Cr2 Nb1 O8 Ta1 in P2
functional: r²SCAN
total spin moment: 0.00 μB/formula unit

Cd5 Co2 Hf4 in P2/m
functional: BEEF-vdW
magnetic moment: 0.00 μB per formula unit

FeTaO4 in C2/m
functional: LDA
remark: other calculations of this phase find no net moment
net moment per formula unit: 4.93 μB

Mg8Rh4B in Fd-3m
functional: r²SCAN
total spin moment per formula unit: 0.00 μB

Cu2 Sn1 Te3 in Imm2
functional: r2SCAN+rVV10
net magnetic moment: 0.00 μB per formula unit

Fe1 La1 O3 in Pm3̄m
functional: LDA
remark: another spin order may be lower
total magnetic moment: 2.54 μB/formula unit

MnFePtCo9 in P3m1
functional: LDA (VWN)
remark: another spin order may be lower
total magnetic moment per formula unit: 19.43 μB

Gd3MgO in Pm-3m
functional: r²SCAN
total spin moment: 0.00 μB per formula unit